Computed values

When YSeF in R-3m, no. 166 is calculated with r2SCAN, the cell volume V (hexagonal axes) is 393.9 Å³ and the number of formula units Z is 6.

When MgSiO3 in R3c is calculated with rigid-ion Morse (force field), the cell volume V (hexagonal axes) is 266.9 Å³, the number of formula units Z is 6 and the volume per atom is 8.896 Å³.

We ran PET-OMat-S (machine-learned potential) on Chevrel-phase Mo6PbS8 and found that its cell volume V (hexagonal axes, 45 atoms) is 866.4 Å³.

We ran r2SCAN on Ti2AlGe3 (titanium aluminum germanide) in Amm2, no. 38 and found that its cell volume V (Z = 2) is 189.8 Å³.